Mg₃Cd₃S₂Te₄ (P1), neutral Mg vacancy (site 3 of 3), 36-atom supercell, elemental reference states; HSE06 (remark: doubtful: it includes the strain energy of another functional's geometry); E_form: 4.9 eV
BaPtPd₂Ga₄ (R3̄m), neutral Pd antisite on the Ga site (4-fold site), 32-atom supercell, elemental reference states; HSE06 (remark: doubtful: it includes the strain energy of another functional's geometry); E_form: 0.2 eV
Sr3Ni2O6 (R-3c), neutral Sr vacancy, Sr-rich; r²SCAN+U; E_form: 8.3 eV
W₃MoS₃Te₅ (P1), neutral H interstitial, 24-atom supercell, elemental reference states; rVV10; E_form: 0.7 eV